* AuCuLaPd (R3m, #160): r²SCAN unscreened intraband plasma energy 4.19 eV, lowest bare plasma energy over all polarisations 2.86 eV, lowest plasmon energy 9.57 eV, −ε1/ε2 at 633 nm 0.32, solar-weighted absorptance of an optically thick sample 41 %, visible light transmittance of a 10 nm film 33 %
* CoCu2Ni6 (P-6m2, #187): r²SCAN unscreened intraband plasma energy 6.38 eV, lowest bare plasma energy over all polarisations 5.06 eV, −ε1/ε2 at 633 nm 0.61, solar-weighted absorptance of an optically thick sample 28 %, visible light transmittance of a 10 nm film 20 %, width of the hyperbolic frequency range 0.00 eV
* Ni4AuZn5 (P4/mmm): r²SCAN unscreened intraband plasma energy 6.34 eV, lowest bare plasma energy over all polarisations 5.88 eV, lowest plasmon energy 13.32 eV, −ε1/ε2 at 633 nm 0.68, solar-weighted absorptance of an optically thick sample 35 %, visible light transmittance of a 10 nm film 37 %
* D03 Ni3Sn: r²SCAN unscreened intraband plasma energy 5.98 eV, lowest plasmon energy 14.15 eV, −ε1/ε2 at 633 nm 0.31, solar-weighted absorptance of an optically thick sample 40 %, visible light transmittance of a 10 nm film 38 %, ⟨ε2^inter⟩ (800–2500 nm) 19